DFT results

| compound | space group | method | result |
|---|---|---|---|
| RhY6Se3S2 | C2/m, No. 12 | r²SCAN | interband contribution to ε2 at 0.5 eV 58; interband contribution to ε2 at 0.75 eV 32; interband contribution to ε2 at 1 eV 27; interband contribution to ε2 at 1.25 eV 14; interband contribution to ε2 at 1.5 eV 7.5; interband contribution to ε2 at 2 eV 6.3 |
| GaCu5Ni2 | Pbam, No. 55 | r²SCAN | interband contribution to ε2 at 3 eV 9.3; interband contribution to ε2 at 5 eV 7.4 |
| MgPt5Zn2 | I4/mmm | r²SCAN | interband contribution to ε2 at 3 eV 12; interband contribution to ε2 at 5 eV 5.9 |
| Au2PdCa4 | R-3m, No. 166 | r²SCAN | interband contribution to ε2 at 3 eV 5.5; interband contribution to ε2 at 5 eV 4.6 |
| Rh2Bi5O12 | C2/m, No. 12 | r²SCAN | interband contribution to ε2 at 3 eV 3.2; interband contribution to ε2 at 5 eV 7.2 |
| Cu2PtSr | R3m, No. 160 | r²SCAN | interband contribution to ε2 at 0.5 eV 41; interband contribution to ε2 at 0.75 eV 22; interband contribution to ε2 at 1 eV 12; interband contribution to ε2 at 1.25 eV 11; interband contribution to ε2 at 1.5 eV 10; interband contribution to ε2 at 2 eV 9.2 |
| Ca3Mg7Ag4 | C2/m | r²SCAN | interband contribution to ε2 at 0.5 eV 131; interband contribution to ε2 at 0.75 eV 72; interband contribution to ε2 at 1 eV 37; interband contribution to ε2 at 1.25 eV 19; interband contribution to ε2 at 1.5 eV 13; interband contribution to ε2 at 2 eV 6.0 |
| Mo3W2Ta3 | Immm, No. 71 | r²SCAN | interband contribution to ε2 at 0.5 eV 44; interband contribution to ε2 at 0.75 eV 32; interband contribution to ε2 at 1 eV 37; interband contribution to ε2 at 1.25 eV 31; interband contribution to ε2 at 1.5 eV 31; interband contribution to ε2 at 2 eV 23 |
| BiPt2Te | P-6m2, No. 187 | r²SCAN | interband contribution to ε2 at 0.5 eV 77; interband contribution to ε2 at 0.75 eV 128; interband contribution to ε2 at 1 eV 54; interband contribution to ε2 at 1.25 eV 36; interband contribution to ε2 at 1.5 eV 25; interband contribution to ε2 at 2 eV 17 |
| La3CBi | Pm-3m, No. 221 | r2SCAN+rVV10 | interband contribution to ε2 at 0.5 eV 4.5; interband contribution to ε2 at 0.75 eV 35; interband contribution to ε2 at 1 eV 27; interband contribution to ε2 at 1.25 eV 13; interband contribution to ε2 at 1.5 eV 7.7; interband contribution to ε2 at 2 eV 5.6 |
| AuIrRu2La6 | R3, No. 146 | r²SCAN | interband contribution to ε2 at 0.5 eV 54; interband contribution to ε2 at 0.75 eV 34; interband contribution to ε2 at 1 eV 33; interband contribution to ε2 at 1.25 eV 30; interband contribution to ε2 at 1.5 eV 25; interband contribution to ε2 at 2 eV 20 |
| RhRu3Zr4 | Pmmm, No. 47 | r²SCAN | interband contribution to ε2 at 3 eV 17; interband contribution to ε2 at 5 eV 14 |
| Al3Mg | P63/mmc, No. 194 | r²SCAN | interband contribution to ε2 at 0.5 eV 170; interband contribution to ε2 at 0.75 eV 105; interband contribution to ε2 at 1 eV 103; interband contribution to ε2 at 1.25 eV 74; interband contribution to ε2 at 1.5 eV 59; interband contribution to ε2 at 2 eV 22 |
| AlGa2Pt2NiZr3 | Amm2, No. 38 | r²SCAN | interband contribution to ε2 at 3 eV 16; interband contribution to ε2 at 5 eV 12 |
| SnZr3N2 | P63/mmc, No. 194 | r²SCAN | interband contribution to ε2 at 3 eV 11; interband contribution to ε2 at 5 eV 6.1 |
| ZrTiAsP | P63mc | r²SCAN | interband contribution to ε2 at 3 eV 15; interband contribution to ε2 at 5 eV 8.8 |